Computed values

AlAuInSc (Pmmm) was studied in DFT (LDA), where its D(E) averaged from about 0.2 eV below to about 0.2 eV above EF equals 0.456 states/eV per atom.
Within r²SCAN+rVV10, NpCeSr2As4 (P2/m) is found to have a density of states effective mass for electrons of 16 mₑ, a Nc at 300 K of 1.6e+21 cm^-3, a gap to the next-higher conduction band in the same spin channel of 0.00 eV, a mh* of 1.1 mₑ, a m*_DOS,h of 1.0 mₑ and an effective density of states for holes at T = 300 K of 2.7e+19 cm^-3.
Zr4GeTe5 (C2/m) was studied in r²SCAN+rVV10, where its real part of the relative permittivity at 633 nm equals 3.2 and its dielectric loss factor ε″ at 633 nm wavelength equals 11.
Within r²SCAN+U, VPuInCl6 (P-31c) is found to have a largest sphere-integrated spin magnetic moment of 4.72 μB.